{"formula": "Ruddlesden-Popper K3Ni2F7", "xc": "r2SCAN+U", "vibrational entropy S_vib at T = 50 K [J/(mol K)]": 22, "vibrational entropy S_vib at T = 100 K [J/(mol K)]": 92, "vibrational entropy S_vib at T = 200 K [J/(mol K)]": 229, "vibrational entropy S_vib at T = 298 K [J/(mol K)]": 330, "vibrational entropy S_vib at T = 600 K [J/(mol K)]": 527, "vibrational entropy S_vib at T = 1000 K [J/(mol K)]": 677}
{"formula": "Au5Ge2Bi2", "sg": "C2/m", "xc": "DFT (r2SCAN)", "E_hull [meV/atom]": 113, "atomisation energy per atom [eV atom⁻¹]": 3.16, "N(E_F) [per eV per atom]": 0.31, "bare linear specific-heat coefficient γ_b [mJ/(mol K²)]": 6.57, "density [g/cm^3]": 11.98, "formation energy with SOC [eV atom⁻¹]": 0.112}
{"formula": "Ba4Cu3Al", "sg": "Pmm2", "xc": "DFT (r2SCAN)", "E_hull [meV/atom]": 101, "atomisation energy per atom [eV atom⁻¹]": 2.95, "N(E_F) [per eV per atom]": 0.91, "bare linear specific-heat coefficient γ_b [mJ/(mol K²)]": 17.28, "density [g/cm^3]": 4.82}
{"formula": "YCoAl2", "sg": "Cmcm", "case": "uniaxial [100] strain of +0.5%", "xc": "PBEsol+DMFT", "coefficient of the T-linear term in the electronic heat capacity [mJ/(mol K²)]": 9.356}
{"formula": "Mo4IrCoSi2", "sg": "P-4m2", "xc": "PBEsol+DMFT", "coefficient of the T-linear term in the electronic heat capacity [mJ/(mol K²)]": 22.248}
{"formula": "Y6GaTe5", "sg": "C2/m", "xc": "r2SCAN+rVV10", "E_hull [meV/atom]": 0.0, "atomisation energy per atom [eV atom⁻¹]": 4.97, "N(E_F) [per eV per atom]": 0.43, "bare linear specific-heat coefficient γ_b [mJ/(mol K²)]": 12.0, "density [g/cm^3]": 5.99, "formation energy with SOC [eV atom⁻¹]": -1.490}
{"formula": "SrLaPd2P2", "sg": "P-3m1", "xc": "DFT (r2SCAN)", "E_hull [meV/atom]": 0.0, "atomisation energy per atom [eV atom⁻¹]": 4.75, "N(E_F) [per eV per atom]": 0.23, "bare linear specific-heat coefficient γ_b [mJ/(mol K²)]": 3.24, "density [g/cm^3]": 6.43}
{"formula": "MgAg6Al2", "sg": "C2/c", "xc": "DFT (r2SCAN)", "E_hull [meV/atom]": 48, "atomisation energy per atom [eV atom⁻¹]": 2.96, "N(E_F) [per eV per atom]": 0.24, "bare linear specific-heat coefficient γ_b [mJ/(mol K²)]": 5.04, "density [g/cm^3]": 7.92}
{"formula": "Zr2Ni3CuGa2", "sg": "P3m1", "xc": "DFT (r2SCAN)", "E_hull [meV/atom]": 11, "atomisation energy per atom [eV atom⁻¹]": 4.92, "N(E_F) [per eV per atom]": 0.34, "bare linear specific-heat coefficient γ_b [mJ/(mol K²)]": 6.48, "density [g/cm^3]": 8.00}
{"formula": "BaGaAs", "sg": "P3m1", "xc": "DFT (PBEsol)", "wavenumber of the lowest-lying optical phonon at the Brillouin zone centre (negative if imaginary) [1/cm]": 108.6, "mean coefficient of linear thermal expansion at room temperature [ppm/K]": 16.21, "average Grüneisen parameter at room temperature": 1.414, "C_p(300 K) [J/(mol K)]": 74.25, "entropy (298.15 K) [J/(mol K)]": 127.83}
{"formula": "Sr2Ni4GeP3", "sg": "Amm2", "xc": "PBEsol+DMFT", "coefficient of the T-linear term in the electronic heat capacity [mJ/(mol K²)]": 14.04}
{"formula": "Ca3NiAl3Si2", "sg": "P-62m", "case": "(10-10) surface, 5.9 Å film", "xc": "PBEsol+DMFT", "coefficient of the T-linear term in the electronic heat capacity [mJ/(mol K²)]": 23.967}
{"formula": "CSi9", "sg": "Imm2", "xc": "DFT (PBEsol)", "wavenumber of the lowest-lying optical phonon at the Brillouin zone centre (negative if imaginary) [1/cm]": 116.1, "mean coefficient of linear thermal expansion at room temperature [ppm/K]": 1.888, "average Grüneisen parameter at room temperature": 0.324, "C_p(300 K) [J/(mol K)]": 193.1, "entropy (298.15 K) [J/(mol K)]": 186.1}
{"formula": "Ag2MgSbSe4", "sg": "I-4", "xc": "r2SCAN+rVV10", "E_hull [meV/atom]": 123, "atomisation energy per atom [eV atom⁻¹]": 3.11, "N(E_F) [per eV per atom]": 0.47, "bare linear specific-heat coefficient γ_b [mJ/(mol K²)]": 8.88, "density [g/cm^3]": 5.08, "formation energy with SOC [eV atom⁻¹]": -0.385}
{"formula": "Zr4MoN4", "sg": "I4/m", "case": "+0.75% (001) biaxial strain", "xc": "PBEsol+DMFT", "coefficient of the T-linear term in the electronic heat capacity [mJ/(mol K²)]": 6.768}
{"formula": "rock-salt strontium polonide (SrPo)", "xc": "r2SCAN+rVV10", "vibrational entropy S_vib at T = 50 K [J/(mol K)]": 21.4, "vibrational entropy S_vib at T = 100 K [J/(mol K)]": 48.0, "vibrational entropy S_vib at T = 200 K [J/(mol K)]": 80.0, "vibrational entropy S_vib at T = 298 K [J/(mol K)]": 99.6, "vibrational entropy S_vib at T = 600 K [J/(mol K)]": 134.2, "vibrational entropy S_vib at T = 1000 K [J/(mol K)]": 159.6}
{"formula": "Y3O4Cl", "sg": "Cmcm", "xc": "DFT (r2SCAN)", "vibrational entropy S_vib at T = 50 K [J/(mol K)]": 16.0, "vibrational entropy S_vib at T = 100 K [J/(mol K)]": 53.6, "vibrational entropy S_vib at T = 200 K [J/(mol K)]": 127.2, "vibrational entropy S_vib at T = 298 K [J/(mol K)]": 188.0, "vibrational entropy S_vib at T = 600 K [J/(mol K)]": 312.8, "vibrational entropy S_vib at T = 1000 K [J/(mol K)]": 411.2}
{"formula": "a-Zr76Fe24 (at.%)", "xc": "DFT (r2SCAN)", "remark": "a learned potential made the glass", "vibrational entropy at 300 K [k_B per atom]": 4.70, "zero-point energy (ZPE) [meV/atom]": 24.8}
{"formula": "Ti5Mn4Fe", "sg": "P4/mmm", "xc": "PBEsol+DMFT", "coefficient of the T-linear term in the electronic heat capacity [mJ/(mol K²)]": 40.95}
{"formula": "CoRu2Pd", "sg": "P4/mmm", "xc": "PBEsol+DMFT", "coefficient of the T-linear term in the electronic heat capacity [mJ/(mol K²)]": 28.788}
{"formula": "Sr2NiCu3As4", "sg": "P-4m2", "xc": "DFT (r2SCAN)", "E_hull [meV/atom]": 50, "atomisation energy per atom [eV atom⁻¹]": 3.74, "N(E_F) [per eV per atom]": 0.47, "bare linear specific-heat coefficient γ_b [mJ/(mol K²)]": 11.0, "density [g/cm^3]": 6.58}
{"formula": "Hf2Zr2MnFe3", "sg": "P4mm", "case": "2 + 2 superlattice", "xc": "PBEsol+DMFT", "coefficient of the T-linear term in the electronic heat capacity [mJ/(mol K²)]": 19.656}
{"formula": "Mo3Co3Cu", "sg": "R3m", "case": "at 16 GPa", "xc": "PBEsol+DMFT", "coefficient of the T-linear term in the electronic heat capacity [mJ/(mol K²)]": 27.027}
{"formula": "ZrTa5Mo6", "sg": "Immm", "xc": "DFT (r2SCAN)", "E_hull [meV/atom]": 46, "atomisation energy per atom [eV atom⁻¹]": 6.74, "N(E_F) [per eV per atom]": 0.80, "bare linear specific-heat coefficient γ_b [mJ/(mol K²)]": 22.7, "density [g/cm^3]": 12.87, "formation energy with SOC [eV atom⁻¹]": -0.143}